DFT results

Task: estimate the vdW-DF3-opt2 result for YAP (yttrium orthoaluminate).
Answer: unit-cell volume (20 atoms) 204.6 Å³

Task: estimate the PET-MAD-S 1.6 (machine-learned potential) result for SnGaV4C2 (No. 187).
Answer: unit-cell volume 101.0 Å³, number of atoms in the cell 8 and volume per atom 12.63 Å³

Task: estimate the r²SCAN+SOC result for ZnSr3 (No. 123).
Answer: unit-cell volume (Z = 1) 167.6 Å³

Q: What does DFT-PBEsol give for ordered RuGe0.5Si0.5 (No. 4)?
A: The unit-cell volume (8 atoms) is 108.0 Å³.

Task: estimate the DFT-PBEsol result for Li2MoO4 (R-3).
Answer: unit-cell volume (hexagonal axes) 1698 Å³ and number of formula units Z 18

Task: estimate the SevenNet-l3i5 (machine-learned potential) result for Hf3Lu4O12 (No. 2).
Answer: unit-cell volume (Z = 1) 241.4 Å³

Q: What does r²SCAN+rVV10 give for InCo2Hf2 (No. 127)?
A: The unit-cell volume (10 atoms) is 162.5 Å³.

Q: What does DFT-PBEsol give for Cu3W4YO12 (No. 204)?
A: The unit-cell volume is 429.1 Å³, the number of atoms in the cell is 40 and the volume per atom is 10.73 Å³.

Q: What does PET-OMat-S (machine-learned potential) give for BaSrTiTe4 (P21/m)?
A: The unit-cell volume (14 atoms) is 528.7 Å³.

Task: estimate the hybrid DFT (HSE06) result for ScBiSe3 (No. 62).
Answer: unit-cell volume (20 atoms) 544.6 Å³ and volume per atom 27.23 Å³

Task: estimate the hybrid DFT (HSE06) result for Sc3CaN (No. 221).
Answer: unit-cell volume (5 atoms) 103.0 Å³

Q: What does DFT (r2SCAN) give for Cu3Fe (No. 123)?
A: The unit-cell volume is 47.22 Å³ and the number of formula units Z is 1.